DFT results

crystal	space group	method	result
Cu$_{2}$Zn	I4$_{1}$/amd	r²SCAN	unscreened intraband plasma energy 8.91 eV; smallest principal Drude plasma energy ħω_p 8.56 eV; lowest bulk plasmon energy 10.95 eV; plasmonic quality factor −ε$_{1}$/ε$_{2}$ at 633 nm 5.5; solar absorptance α$_{s}$ (opaque) 17 %; daylight transmittance of a 10 nm film 54 %
Ca$_{3}$Ag$_{7}$Al$_{2}$	R$\bar{3}$m	r²SCAN	unscreened intraband plasma energy 4.28 eV; smallest principal Drude plasma energy ħω_p 3.94 eV; lowest bulk plasmon energy 8.69 eV; plasmonic quality factor −ε$_{1}$/ε$_{2}$ at 633 nm 1.5; solar absorptance α$_{s}$ (opaque) 23 %; daylight transmittance of a 10 nm film 41 %
MgRhCuGa	Pmmm	r²SCAN	unscreened intraband plasma energy 6.42 eV; smallest principal Drude plasma energy ħω_p 5.06 eV; lowest bulk plasmon energy 16.40 eV; plasmonic quality factor −ε$_{1}$/ε$_{2}$ at 633 nm 0.49; solar absorptance α$_{s}$ (opaque) 36 %; daylight transmittance of a 10 nm film 45 %
Ca$_{4}$Pd$_{3}$	R$\bar{3}$m	r²SCAN	unscreened intraband plasma energy 3.22 eV; lowest bulk plasmon energy 9.49 eV; plasmonic quality factor −ε$_{1}$/ε$_{2}$ at 633 nm 0.87; solar absorptance α$_{s}$ (opaque) 37 %; daylight transmittance of a 10 nm film 42 %; hyperbolic spectral bandwidth Δ(ħω) 0.00 eV
Mg5InAl	C2/c	r²SCAN	unscreened intraband plasma energy 6.11 eV; smallest principal Drude plasma energy ħω_p 5.64 eV; lowest bulk plasmon energy 11.73 eV; plasmonic quality factor −ε$_{1}$/ε$_{2}$ at 633 nm 1.6; solar absorptance α$_{s}$ (opaque) 17 %; daylight transmittance of a 10 nm film 15 %
LaPd7Cu5	Imm2	r²SCAN	unscreened intraband plasma energy 3.68 eV; smallest principal Drude plasma energy ħω_p 3.43 eV; lowest bulk plasmon energy 7.95 eV; plasmonic quality factor −ε$_{1}$/ε$_{2}$ at 633 nm 0.15; solar absorptance α$_{s}$ (opaque) 40 %; daylight transmittance of a 10 nm film 25 %
CoGa$_{5}$	I4/mcm	r²SCAN	unscreened intraband plasma energy 2.75 eV; smallest principal Drude plasma energy ħω_p 2.69 eV; lowest bulk plasmon energy 14.92 eV; solar absorptance α$_{s}$ (opaque) 38 %; daylight transmittance of a 10 nm film 9 %; hyperbolic spectral bandwidth Δ(ħω) 0.00 eV
Sr$_{2}$BiPoO$_{6}$	P2$_{1}$/c	r²SCAN	unscreened intraband plasma energy 2.93 eV; smallest principal Drude plasma energy ħω_p 2.79 eV; lowest bulk plasmon energy 1.26 eV; threshold photon energy ħω_ib for interband absorption 2.39 eV; above-plasmon transparency window width 1.13 eV; solar absorptance α$_{s}$ (opaque) 73 %
Sc$_{2}$RuSn$_{2}$	C2/m	r²SCAN	unscreened intraband plasma energy 2.78 eV; smallest principal Drude plasma energy ħω_p 1.91 eV; lowest bulk plasmon energy 14.99 eV; solar absorptance α$_{s}$ (opaque) 47 %; daylight transmittance of a 10 nm film 25 %; hyperbolic spectral bandwidth Δ(ħω) 0.00 eV
Mg$_{4}$Zn$_{3}$	P6$_{3}$/m	r²SCAN	unscreened intraband plasma energy 5.90 eV; lowest bulk plasmon energy 11.69 eV; plasmonic quality factor −ε$_{1}$/ε$_{2}$ at 633 nm 1.4; solar absorptance α$_{s}$ (opaque) 17 %; daylight transmittance of a 10 nm film 13 %; hyperbolic spectral bandwidth Δ(ħω) 0.00 eV
Y$_{2}$Pd$_{2}$Zn$_{3}$	C2/m	r²SCAN	unscreened intraband plasma energy 4.30 eV; smallest principal Drude plasma energy ħω_p 3.39 eV; lowest bulk plasmon energy 12.86 eV; plasmonic quality factor −ε$_{1}$/ε$_{2}$ at 633 nm 0.50; solar absorptance α$_{s}$ (opaque) 36 %; daylight transmittance of a 10 nm film 31 %
FeRhIrZn	F$\bar{4}$3m	r²SCAN	unscreened intraband plasma energy 5.31 eV; lowest bulk plasmon energy 19.82 eV; solar absorptance α$_{s}$ (opaque) 41 %; daylight transmittance of a 10 nm film 12 %; average interband ε₂ between 800 and 2500 nm 16
LaRh$_{2}$Al$_{3}$	P6/mmm	r²SCAN	unscreened intraband plasma energy 4.42 eV; smallest principal Drude plasma energy ħω_p 3.45 eV; lowest bulk plasmon energy 15.06 eV; plasmonic quality factor −ε$_{1}$/ε$_{2}$ at 633 nm 0.17; solar absorptance α$_{s}$ (opaque) 41 %; daylight transmittance of a 10 nm film 37 %
Ba3PdAu	Amm2	r²SCAN	unscreened intraband plasma energy 1.75 eV; smallest principal Drude plasma energy ħω_p 1.46 eV; lowest bulk plasmon energy 8.29 eV; plasmonic quality factor −ε$_{1}$/ε$_{2}$ at 633 nm 0.30; solar absorptance α$_{s}$ (opaque) 50 %; daylight transmittance of a 10 nm film 50 %
RuRh$_{6}$Zn	P4/mmm	r²SCAN	unscreened intraband plasma energy 5.61 eV; smallest principal Drude plasma energy ħω_p 3.97 eV; lowest bulk plasmon energy 8.69 eV; plasmonic quality factor −ε$_{1}$/ε$_{2}$ at 633 nm 0.90; solar absorptance α$_{s}$ (opaque) 21 %; daylight transmittance of a 10 nm film 10 %
Ba3YB24	P4/mmm	r²SCAN	unscreened intraband plasma energy 2.71 eV; smallest principal Drude plasma energy ħω_p 1.54 eV; lowest bulk plasmon energy 1.11 eV; above-plasmon transparency window width 0.99 eV; solar absorptance α$_{s}$ (opaque) 69 %; daylight transmittance of a 10 nm film 69 %
Mg$_{2}$Co	I4/mcm	r²SCAN	unscreened intraband plasma energy 4.83 eV; smallest principal Drude plasma energy ħω_p 4.76 eV; lowest bulk plasmon energy 12.07 eV; solar absorptance α$_{s}$ (opaque) 38 %; daylight transmittance of a 10 nm film 24 %; hyperbolic spectral bandwidth Δ(ħω) 0.00 eV
ZrCuAgAl	F$\bar{4}$3m	r²SCAN	unscreened intraband plasma energy 5.24 eV; lowest bulk plasmon energy 14.25 eV; threshold photon energy ħω_ib for interband absorption 0.50 eV; plasmonic quality factor −ε$_{1}$/ε$_{2}$ at 633 nm 0.03; solar absorptance α$_{s}$ (opaque) 49 %; daylight transmittance of a 10 nm film 35 %
Nb3Rh	Pm-3n	r²SCAN	unscreened intraband plasma energy 3.86 eV; lowest bulk plasmon energy 10.46 eV; plasmonic quality factor −ε$_{1}$/ε$_{2}$ at 633 nm 0.14; solar absorptance α$_{s}$ (opaque) 32 %; daylight transmittance of a 10 nm film 11 %; average interband ε₂ between 800 and 2500 nm 70
hexagonal TbPdAl	-	r²SCAN	unscreened intraband plasma energy 3.79 eV; smallest principal Drude plasma energy ħω_p 3.03 eV; lowest bulk plasmon energy 14.06 eV; plasmonic quality factor −ε$_{1}$/ε$_{2}$ at 633 nm 0.09; solar absorptance α$_{s}$ (opaque) 41 %; daylight transmittance of a 10 nm film 31 %
Ag$_{6}$Zn$_{6}$In	P6/mmm	r²SCAN	unscreened intraband plasma energy 5.92 eV; smallest principal Drude plasma energy ħω_p 5.69 eV; lowest bulk plasmon energy 10.13 eV; plasmonic quality factor −ε$_{1}$/ε$_{2}$ at 633 nm 1.2; solar absorptance α$_{s}$ (opaque) 22 %; daylight transmittance of a 10 nm film 19 %
Zn3Ga4	R-3	r²SCAN	unscreened intraband plasma energy 8.67 eV; smallest principal Drude plasma energy ħω_p 7.98 eV; lowest bulk plasmon energy 13.36 eV; plasmonic quality factor −ε$_{1}$/ε$_{2}$ at 633 nm 3.4; solar absorptance α$_{s}$ (opaque) 7 %; daylight transmittance of a 10 nm film 10 %
YCu$_{2}$Sb$_{2}$O$_{4}$S$_{2}$	I4/mmm	r2SCAN+rVV10	unscreened intraband plasma energy 1.83 eV; smallest principal Drude plasma energy ħω_p 0.51 eV; lowest bulk plasmon energy 1.04 eV; above-plasmon transparency window width 0.78 eV; solar absorptance α$_{s}$ (opaque) 72 %; daylight transmittance of a 10 nm film 62 %
Y$_{2}$Ni$_{2}$SiC	Immm	r²SCAN	unscreened intraband plasma energy 3.65 eV; smallest principal Drude plasma energy ħω_p 1.98 eV; lowest bulk plasmon energy 15.04 eV; solar absorptance α$_{s}$ (opaque) 50 %; daylight transmittance of a 10 nm film 31 %; hyperbolic spectral bandwidth Δ(ħω) 0.20 eV
MgAl	P4/mmm	r²SCAN	unscreened intraband plasma energy 9.50 eV; smallest principal Drude plasma energy ħω_p 8.89 eV; lowest bulk plasmon energy 13.43 eV; plasmonic quality factor −ε$_{1}$/ε$_{2}$ at 633 nm 0.84; solar absorptance α$_{s}$ (opaque) 18 %; daylight transmittance of a 10 nm film 10 %
La$_{2}$Zn$_{7}$Al	P$\bar{4}$m2	r²SCAN	unscreened intraband plasma energy 4.56 eV; smallest principal Drude plasma energy ħω_p 3.86 eV; lowest bulk plasmon energy 12.82 eV; plasmonic quality factor −ε$_{1}$/ε$_{2}$ at 633 nm 0.16; solar absorptance α$_{s}$ (opaque) 38 %; daylight transmittance of a 10 nm film 25 %
titanium monosulphide	Pnma	r²SCAN	unscreened intraband plasma energy 2.35 eV; smallest principal Drude plasma energy ħω_p 1.82 eV; lowest bulk plasmon energy 21.33 eV; solar absorptance α$_{s}$ (opaque) 46 %; daylight transmittance of a 10 nm film 30 %; hyperbolic spectral bandwidth Δ(ħω) 0.00 eV
La$_{2}$Au$_{2}$Zn$_{15}$	R$\bar{3}$m	r²SCAN	unscreened intraband plasma energy 3.71 eV; smallest principal Drude plasma energy ħω_p 3.59 eV; lowest bulk plasmon energy 12.25 eV; plasmonic quality factor −ε$_{1}$/ε$_{2}$ at 633 nm 0.30; solar absorptance α$_{s}$ (opaque) 32 %; daylight transmittance of a 10 nm film 17 %
Au$_{6}$Ge$_{2}$Sb	C2/m	r²SCAN	unscreened intraband plasma energy 6.48 eV; smallest principal Drude plasma energy ħω_p 6.32 eV; lowest bulk plasmon energy 9.79 eV; plasmonic quality factor −ε$_{1}$/ε$_{2}$ at 633 nm 1.2; solar absorptance α$_{s}$ (opaque) 20 %; daylight transmittance of a 10 nm film 17 %
La2MgNi2	Cmmm	r²SCAN	unscreened intraband plasma energy 3.66 eV; smallest principal Drude plasma energy ħω_p 2.98 eV; lowest bulk plasmon energy 11.01 eV; plasmonic quality factor −ε$_{1}$/ε$_{2}$ at 633 nm 0.32; solar absorptance α$_{s}$ (opaque) 39 %; daylight transmittance of a 10 nm film 27 %
ZrPd2Pt8	C2/m	r²SCAN	unscreened intraband plasma energy 3.35 eV; smallest principal Drude plasma energy ħω_p 3.21 eV; plasmonic quality factor −ε$_{1}$/ε$_{2}$ at 633 nm 0.65; solar absorptance α$_{s}$ (opaque) 29 %; daylight transmittance of a 10 nm film 18 %; hyperbolic spectral bandwidth Δ(ħω) 0.00 eV
Sr$_{2}$RhIr$_{3}$Si$_{4}$	P$\bar{4}$m2	r²SCAN	unscreened intraband plasma energy 4.04 eV; smallest principal Drude plasma energy ħω_p 2.04 eV; lowest bulk plasmon energy 17.02 eV; plasmonic quality factor −ε$_{1}$/ε$_{2}$ at 633 nm 0.49; solar absorptance α$_{s}$ (opaque) 40 %; daylight transmittance of a 10 nm film 34 %